## tetragonal Pb2BaIF5 [P4/nmm]
DFT-r2SCAN results
ab-plane hole mass: 0.68 mₑ

## C13H15F3N2OS [P21]
r²SCAN+rVV10 results
hole effective mass perpendicular to the bc plane: 9.7 mₑ
mh* (∥ b): 12 mₑ

## boron subarsenide (B6As)
DFT-r2SCAN results
ab-plane hole mass: 0.98 mₑ
hole mass parallel to the c-axis: 0.49 mₑ

## triclinic Zn2HgCs2H6 [P-1]
DFT-r2SCAN results
mh* (18° from a*): 0.61 mₑ
hole effective mass mh* at 6° to the [01−1] axis: 0.64 mₑ
hole effective mass mh* at 6° to the [1−1−1] axis: 5.3 mₑ

## BaCaSiS4 [P21/m]
r²SCAN+rVV10 results
mh* (∥ b): 0.51 mₑ
hole effective mass mh* at 5° to the [101] axis: 2.9 mₑ
hole effective mass mh* at 10° to the [10−1] axis: 7.7 mₑ

## tetragonal TaTiO4 [I41md]
r²SCAN+U results
ab-plane hole mass: 3.3 mₑ

## orthorhombic Mg2Tl3Br7 [Cmmm]
r²SCAN+rVV10 results
mh* along a: 1.1 mₑ
mh* (∥ b): 1.3 mₑ
hole mass parallel to the c-axis: 49 mₑ

## triclinic Pd2CuBaF8 [P-1]
DFT-r2SCAN results
hole effective mass mh* at 12° to the [011] axis: 12 mₑ
hole effective mass mh* at 30° to the [11−1] axis: 16 mₑ
hole effective mass mh* at 25° to the [1−10] axis: 26 mₑ

## triclinic C14H18Br2N2 [P1]
r²SCAN+rVV10 results
hole effective mass mh* at 7° to the [110] axis: 7.8 mₑ
hole band mass in a direction inclined at 19° to [100]: 30 mₑ

## Cu2PdO4 [P-1]
DFT-r2SCAN results
hole effective mass mh* at 27° to the [1−10] axis: 1.6 mₑ
hole effective mass mh* at 21° to the [11−1] axis: 3.0 mₑ
hole effective mass mh* at 9° from [001]: 10 mₑ

## tetragonal YTOS [I4/mmm]
DFT-r2SCAN results
ab-plane hole mass: 0.56 mₑ

## tetragonal Na2Cs3I3Cl2 [I4/mmm]
r²SCAN+rVV10 results
ab-plane hole mass: 1.4 mₑ

## Tl2MgCdBr6 [R-3]
r²SCAN+rVV10 results
ab-plane hole mass: 1.5 mₑ
hole mass parallel to the c-axis: 2.2 mₑ

## tetragonal Ba4OF6 [P42/nmc]
DFT-r2SCAN results
ab-plane hole mass: 28 mₑ

## tetragonal Bi2Sr4O [I4mm]
r²SCAN+rVV10 results
ab-plane hole mass: 0.29 mₑ
hole mass parallel to the c-axis: 1.6 mₑ

## MgAl2TeS6 [C2/c]
DFT-r2SCAN results
hole effective mass mh* at 11° to the [101] axis: 0.75 mₑ
mh* (∥ b): 2.6 mₑ
hole effective mass mh* at 23° to the [10−1] axis: 2.7 mₑ

## K2Co2(SO4)3 [P212121]
r²SCAN+U results
mh* (∥ b): 18 mₑ

## In2Se3 [I41md]
r²SCAN+rVV10 results
ab-plane hole mass: 0.85 mₑ
hole mass parallel to the c-axis: 2.8 mₑ

## ZnS [P3m1]
DFT-r2SCAN results
ab-plane hole mass: 1.1 mₑ
hole mass parallel to the c-axis: 2.3 mₑ
measured: ZnS (hexagonal): hole mass 1.4 m_e (along c, heavy hole); ZnS (α, P63mc): hole mass 0.5 m_e (in the basal plane)

## C18H10ClN3O3 [P-1]
r²SCAN+rVV10 results
hole effective mass mh* at 4° to the [110] axis: 1.5 mₑ
hole effective mass mh* at 3° to the [1−10] axis: 1.6 mₑ

## rhombohedral EuPb3I8 [R-3m]
r²SCAN+rVV10 results
ab-plane hole mass: 11 mₑ

## tetragonal Tc2CdSrO8 [I-4]
DFT-r2SCAN results
ab-plane hole mass: 5.2 mₑ
hole mass parallel to the c-axis: 23 mₑ

## monoclinic C8H10CdCl2N4 [Pc]
r²SCAN+rVV10 results
mh* (19° from a*): 2.0 mₑ
mh* (∥ b): 8.9 mₑ
hole effective mass mh* at 19° from [001]: 40 mₑ

## CsK3Cd2Pb2 [Pm]
DFT-r2SCAN results
hole effective mass mh* at 15° to the [10−1] axis: 0.62 mₑ
mh* (∥ b): 1.9 mₑ
hole effective mass mh* at 18° to the [101] axis: 4.8 mₑ

## Li2In2SiS6 [Cc]
DFT-r2SCAN results
hole band mass in a direction inclined at 18° to [100]: 1.2 mₑ
mh* (∥ b): 1.4 mₑ
hole mass 18° off the ab-plane normal: 2.3 mₑ

## B3N3H12 [Pbcm]
r²SCAN+rVV10 results
mh* along a: 2.1 mₑ
hole mass parallel to the c-axis: 2.4 mₑ
mh* (∥ b): 4.6 mₑ

## tetragonal Zr3PbO8 [I-42m]
DFT-r2SCAN results
ab-plane hole mass: 3.4 mₑ
hole mass parallel to the c-axis: 6.8 mₑ

## CsNbV2O8 [P21/m]
DFT-r2SCAN results
mh* (∥ b): 7.5 mₑ
hole effective mass mh* at 12° to the [10−1] axis: 17 mₑ
hole effective mass mh* at 22° to the [101] axis: 28 mₑ

## rhombohedral Pd3LiFr2F12 [R-3m]
DFT-r2SCAN results
ab-plane hole mass: 1.1 mₑ

## rhombohedral PuHBrCl [R3m]
r²SCAN+rVV10 results
ab-plane hole mass: 23 mₑ

## orthorhombic AuBa2O3 [Cmcm]
DFT-r2SCAN results
mh* (∥ b): 2.1 mₑ
hole mass parallel to the c-axis: 11 mₑ
mh* along a: 30 mₑ

## monoclinic SnCrF4 [C2/c]
r²SCAN+U results
mh* (∥ b): 7.4 mₑ
hole mass parallel to the c-axis: 15 mₑ